Calculated properties

Calculations on the (100) surface of RbMnP in P4/nmm (13.4 Å film) with DFT (LDA) yield a theoretical bandgap energy of 0.0 eV.
With r2SCAN+U+rVV10, we obtain for Br6MnPd in C2/m, monoclinic a theoretical bandgap energy of 0.3 eV.
With DFT-HSE06, we obtain for O16Sr2Zr7 in R-3, rhombohedral a theoretical bandgap energy of 5.7 eV.
Calculations on Fr2Nb2O7Sr in C2/m, monoclinic with DFT-HSE06 yield a theoretical bandgap energy of 3.2 eV.
Calculations on Ba2LaO6Ru in R-3, rhombohedral with DFT-HSE06 yield a theoretical bandgap energy of 2.4 eV.
With DFT-HSE06, we obtain for AlCLi2O7P in P21/m, monoclinic a theoretical bandgap energy of 7.7 eV.
With DFT-r2SCAN, we obtain for NiZn3 in I4/mmm a theoretical bandgap energy of 0.0 eV.
Calculations on BiS4Sb in P-1, triclinic with evGW@r2SCAN (remark: doubtful: the step to a band edge, which was taken from another method's bands, may not hold here) yield a theoretical bandgap energy of 1.2 eV.
Calculations on F5GaIn2 in C2/c, monoclinic with DFT-HSE06 yield a theoretical bandgap energy of 2.9 eV.
Calculations on BiLa3O6 in Cmcm, orthorhombic with DFT-HSE06 yield a theoretical bandgap energy of 4.5 eV.
With r2SCAN+rVV10, we obtain for a sheet of CoPtSe4 in P2/m, monoclinic (layer count 1) a theoretical bandgap energy of 0.0 eV.
Calculations on GeP2Pb in I-42d, tetragonal with HSEsol yield a theoretical bandgap energy of 0.2 eV.
With DD-r2SCANH with spin-orbit coupling, we obtain for CuGa3P2Se2 in P-4m2, tetragonal a theoretical bandgap energy of 1.5 eV.
Calculations on K7SrLu2B15O30 in R32 with DFT-HSE06 yield a theoretical bandgap energy of 6.2 eV.
Calculations on the (010) BiCu3Se4 surface in Pmn21, orthorhombic (d_slab = 13.7 Å) with DFT-HSE06 yield a theoretical bandgap energy of 0.0 eV.
With DFT-r2SCAN, we obtain for GaAl6BN8 in P3m1 (on the lattice of InAl6BN8) a theoretical bandgap energy of 3.7 eV.